Cu2P2O7 (P2_1/c); PET-OMat-S (machine-learned potential); unit cell volume 248.8 Å³; number of atoms in the cell 22
La4NiPt3Zn2 (Cm); r2SCAN meta-GGA; unit cell volume (20 atoms) 445.3 Å³
Li3Pb (Fm-3m); DFT (PBEsol); unit cell volume 288.7 Å³; number of atoms in the cell 16
Al3InGa2N6 (P3m1); r2SCAN meta-GGA; unit cell volume (Z = 1) 138.5 Å³; volume per atom 11.54 Å³